Calculated properties

GGA-PBEsol run on HgZn4Se3Te2 (#44) finished: cell volume = 514.0 Å³, number of formula units Z = 2
GGA-PBEsol run on MnAlGe (manganese aluminum germanide) (#107) finished: cell volume (6 atoms) = 76.42 Å³
HSE run on Ti2Rh4Ni2B (#139) finished: cell volume (Z = 2) = 224.3 Å³, volume per atom = 12.46 Å³
r2SCAN+rVV10 run on Mg3Pd4In2 (#164) finished: cell volume = 150.9 Å³, number of formula units Z = 1
r²SCAN run on In4Ga4Sn (#139) finished: cell volume = 411.1 Å³, number of formula units Z = 2
r²SCAN run on Tl4PbBi3 (#156) finished: cell volume (Z = 3) = 787.2 Å³, volume per atom = 32.80 Å³
LDA run on HfZrTa2Si2 (#42) finished: cell volume = 396.6 Å³, number of formula units Z = 4, volume per atom = 16.52 Å³
GGA-PBEsol run on Hg4SnSe2Te3 (#160) finished: cell volume (hexagonal axes, Z = 3) = 781.0 Å³
GGA-PBE run on antifluorite rubidium monoxide finished: cell volume = 327.7 Å³, number of atoms in the cell = 12
HSE run on MnAl4P4Se (#160) finished: cell volume (hexagonal axes, Z = 3) = 641.7 Å³
OFR2 run on tetragonal palladium(II) oxide finished: cell volume (Z = 2) = 49.51 Å³
PET-OMAD-S (machine-learned potential) run on CsScTe2 (#40) finished: cell volume (Z = 4) = 769.9 Å³
N12 run on Zn2Al (#12) finished: cell volume = 184.7 Å³, number of formula units Z = 4
r2SCAN+rVV10 run on HfZr2Zn3 (P4/mmm) finished: cell volume = 107.4 Å³, number of atoms in the cell = 6, volume per atom = 17.91 Å³
GGA-PBEsol run on Fr2AgSbBr2Cl4 (#139) finished: cell volume = 627.8 Å³, number of atoms in the cell = 20, volume per atom = 31.39 Å³
rVV10 run on SnPt3S2Se6 (#6) finished: cell volume = 271.9 Å³, number of atoms in the cell = 12, volume per atom = 22.66 Å³
r²SCAN run on wurtz-stannite Cu2MgSiS4 finished: cell volume = 298.1 Å³, number of atoms in the cell = 16
r2SCAN+U run on V6O13 (hexavanadium tridecaoxide) (#12) finished: cell volume = 434.7 Å³, number of formula units Z = 2, volume per atom = 11.44 Å³
HSE run on YGaO3 (#221) finished: cell volume = 54.56 Å³, number of formula units Z = 1
r²SCAN run on BaPbTi2O6 (Amm2) finished: cell volume (Z = 2) = 258.3 Å³, volume per atom = 12.91 Å³
r²SCAN run on Li2PtPb (F-43m) finished: cell volume = 269.3 Å³, number of atoms in the cell = 16
rev-vdW-DF2 run on DyI3 (P63/mcm) finished: cell volume (Z = 2) = 344.5 Å³, volume per atom = 43.06 Å³
HSE run on Mn3GeO8 (#6) finished: cell volume (Z = 1) = 119.4 Å³, volume per atom = 9.950 Å³
GGA-PBE run on ZnHfF6 (#148) finished: cell volume (hexagonal axes) = 397.9 Å³, number of formula units Z = 3
GGA-PBEsol run on Rh2CuAl (#225) finished: cell volume (16 atoms) = 205.4 Å³
PET-OMat-S (machine-learned potential) run on Fe2CoPtNi4 (#25) finished: cell volume (Z = 1) = 93.69 Å³
r²SCAN run on Sr2CoSbO6 (P-1) finished: cell volume = 123.9 Å³, number of formula units Z = 1, volume per atom = 12.39 Å³
r²SCAN run on Na2CoMnO4 (#74) finished: cell volume (Z = 4) = 321.0 Å³
LDA run on SrIr5 (#191) finished: cell volume (6 atoms) = 104.1 Å³, volume per atom = 17.34 Å³
PET-OMAD-S (machine-learned potential) run on Mo6PtSi (#200) finished: cell volume = 118.4 Å³, number of atoms in the cell = 8, volume per atom = 14.80 Å³
r²SCAN run on HfPt6Zn (#123) finished: cell volume = 123.4 Å³, number of formula units Z = 1
r2SCAN+D3(BJ) run on BeTe (P-3m1) finished: cell volume (Z = 2) = 93.76 Å³